DFT results

| Formula | Space group | Case | observed | Functional | Remark | Result |
|---|---|---|---|---|---|---|
| Fr2NaScF6 | Fm-3m | - | - | DFT-r2SCAN | - | energy above hull 0.0 meV/atom; density 5.80 g/cm³; formation energy with spin-orbit coupling -3.534 eV/atom |
| RbK2BiI6 | R3 | - | - | r2SCAN+rVV10 | - | field gradient Vzz (Rb) 1.40 ×10²¹ V/m²; field gradient's asymmetry (Rb) 0.00; quadrupole coupling size (Rb) 4.53 MHz; highest NQR line (Rb) 2.27 MHz; field gradient Vzz (Bi) -0.62 ×10²¹ V/m²; field gradient's asymmetry (Bi) 0.00 |
| RuMo$_{4}$Nb$_{5}$ | P4/mmm | (110) surface, 9.0 Å thick film | - | GAM | - | work function 4.32 eV |
| Al$_{2}$La | P6/mmm | - | Al2La (Fd-3m): formation enthalpy = -36 kcal/mol (298 K) | DFT-r2SCAN | - | formation energy -0.51 eV per atom |
| VBa$_{2}$N$_{3}$ | Cmce | substitutional carbon impurity at the nitrogen site (C$_\text{N}$), atomic position 8e: 0.25, 0.28, 0.25 | - | r2SCAN with HSE06 band edges | further charges may be stable | zero phonon line (electron capture at charge 0) 1.49 eV; relaxation energy (electron capture at charge 0) 0.43 eV; mean phonon energy (electron capture at charge 0) 58 meV; emission peak if radiative (electron capture at charge 0) 1.06 eV |
| La2WTe6O18 | P3c1 | - | - | r2SCAN+rVV10 | - | layer thickness between outermost nuclei 7.48 Å; layer strain when freed 0.0 %; layer spacing in the crystal 10.07 Å; shortest contact between layers 2.97 Å |
| Mg$_{23}$La$_{6}$Te | Fm-3m | - | - | DFT-r2SCAN | - | reflectance (450 nm) 60 %; reflectance (550 nm) 68 %; reflectance (633 nm) 68 %; reflectance (650 nm) 68 % |
| Ir$_{2}$La$_{6}$O | P2$_{1}$/c | - | - | DFT-r2SCAN | - | mean Bader basin volume (La) 27.9 Å³; mean Bader basin volume (Ir) 34.4 Å³; mean Bader basin volume (O) 13.4 Å³ |
| SnCuBaAs$_{2}$ | C2/m | - | - | r2SCAN+rVV10 | - | electrons per atom (filled shells, Ba 5p) 6.0; band centre from the Fermi level (filled shells, Ba 5p) -13.73 eV; electrons per atom (filled shells, Cu 3d) 9.7; band centre from the Fermi level (filled shells, Cu 3d) -2.96 eV; electrons per atom (filled shells, Sn 5s) 1.6; band centre from the Fermi level (filled shells, Sn 5s) -7.06 eV |
| GaRuSc | P-62m | - | - | DFT-r2SCAN | - | interband ε2 (0.5 eV) 65; interband ε2 (0.75 eV) 59; interband ε2 (1 eV) 48; interband ε2 (1.25 eV) 29; interband ε2 (1.5 eV) 24; interband ε2 (2 eV) 23 |
| AgCu3 | C2/m | +2.4% biaxial strain in the (001) plane, other dimensions held | - | DFT-r2SCAN | - | density of states within about 0.2 eV of the Fermi level 0.296 states/eV per atom; mean Fermi velocity 10.44 10⁵ m/s; energy relative to the unstrained cell 12.61 meV/atom; mean in-plane stress, positive in tension 6.392 GPa |
| PaKCs$_{2}$Se$_{4}$ | P2/m | - | - | r2SCAN+rVV10 | - | electron density of states mass 13 m_e; effective density of conduction states at 300 K 1.2e+21 per cm³; distance to the next conduction band 0.00 eV; hole mass 1.2 m_e; hole density of states mass 1.2 m_e; effective density of valence states at 300 K 3.4e+19 per cm³ |
| Zn$_{5}$Sr$_{3}$ | C2/m | - | - | DFT-r2SCAN | - | mean Bader charge (Sr) 1.28 e; mean Bader charge (Zn) -0.77 e |
| CoIrTiSc | F-43m | substitutional niobium impurity at the titanium site (NbTi), 1/8 substitution | - | SevenNet-l3i5 (machine-learned potential) | - | substitution energy 0.86 eV |
| HgKRbP | P6$_{3}$mc | - | - | DFT-PBEsol | - | lowest optical phonon at the zone centre (negative if imaginary) -36.07 cm⁻¹ |
| MgIn2GeN4 | I-42m | on the lattice of MgIn2SnN4 | - | DFT-HSE06 | - | mean distance to the nearest neighbour 2.021 Å; mean distance from the Ge site to its 4 nearest neighbours 1.917 Å |
| Al$_{2}$Mg$_{10}$Ba | Fmmm | - | - | DFT-r2SCAN | - | resistivity times mean free path along worst axis 25.8 ×10⁻¹⁶ Ω m² |
| ZrRuSb | F-43m | - | - | PBEsol with spin–orbit coupling | - | electron phonon coupling lambda 0.78; three lowest branches share of lambda 42 %; superconducting temperature 6.0 K; superconducting temperature anisotropic 6.3 K; superconducting temperature by McMillan's formula 6.4 K; superconducting temperature by Allen and Dynes formula 6.6 K |
| RbCdSbBr6 | P312, No. 149 | 121Sb Mössbauer parameters | - | r2SCAN+rVV10 | - | isomer shift against InSb (Sb) -9.91 mm/s; quadrupole coupling (Sb) 0.13 mm/s; field gradient Vzz (Sb) -0.30 ×10²¹ V/m²; field gradient's asymmetry (Sb) 0.00 |
| Bi$_{3}$AsTe$_{3}$ | P2$_{1}$/m | (101) surface, Bi termination above AsTe$_{3}$, from the bulk band edges | - | DFT-HSE06 | - | surface electron affinity 4.45 eV |
| PdFr$_{3}$F$_{5}$ | P4/mbm | - | - | DFT-r2SCAN | - | energy above hull 0.0 meV/atom; density 6.57 g/cm³; formation energy with spin-orbit coupling -2.434 eV/atom |
| C12H26N2O10 | P-1 | - | - | r2SCAN+rVV10 shifted to the HSE06 gap | - | onset of direct absorption at 1 per μm 6.77 eV; calculated onset above band gap 0.27 eV; onset of direct absorption at 10 per μm 7.49 eV; direct absorption at 589 nm 0.00 per μm; efficiency of an ideal solar cell 0.5 μm thick by direct absorption 0.0 % |
| CuAgS | Pnma | - | - | DFT-r2SCAN | - | bulk modulus 48 GPa |
| OsCdCl$_{6}$ | R-3 | - | - | SevenNet-0 (machine-learned potential) | - | formation energy -0.69 eV per atom |
| ZrTaC$_{2}$ | P-6 | - | - | SOGGA | - | volume 13.0 Å³ per atom |
| V$_{2}$O$_{3}$F | Amm2 | - | V2O3F (rutile, P42/mnm): density = 4.57 g/cm³ (X-ray density, X-ray cell) | r2SCAN+U | - | energy above hull 5 meV/atom; density 4.47 g/cm³ |
| fergusonite NbYO$_{4}$ | - | T/K = 600 | - | DFT-r2SCAN | - | lattice thermal conductivity 2.8 W/(m K); isotopically pure lattice thermal conductivity 2.8 W/(m K); lattice thermal conductivity in 100 nm grains 2.5 W/(m K); lattice thermal diffusivity 0.90 mm²/s; isochoric heat capacity 3.10 MJ/(m³ K); heat capacity weighted anharmonic linewidth percent of frequency 5.1 |
| BiSnCdSb | Cm | - | - | HISS | - | calculated band gap 0.00 eV |
| Sr$_{2}$LiNTe | P4/mmm | - | - | PET-OMAD-S (machine-learned potential) | - | shear modulus (Hill average) 37.39 GPa; Young's modulus (Hill average) 89.47 GPa; elastic constant C11 111.8 GPa; elastic constant C12 19.68 GPa; elastic constant C13 28.89 GPa; elastic constant C33 70.09 GPa |
| GaSc2BP4 | Pm | - | - | PET-OMat-S (machine-learned potential) | - | lowest optical phonon at the zone centre (negative if imaginary) 60.13 cm⁻¹ |
| Co$_{4}$Ti$_{3}$Zr | P4/mmm | - | - | DFT-r2SCAN | - | nearest neighbours (Ti–Co) 2.60 Å; nearest neighbours (Zr–Co) 2.68 Å |
| Pt$_{3}$WTi$_{2}$ | P3m1 | - | - | r2SCAN-L | doubtful: the average over energy may be far from the value at the Fermi level itself, and can even change the other way | density of states within about 0.2 eV of the Fermi level 0.839 states/eV per atom |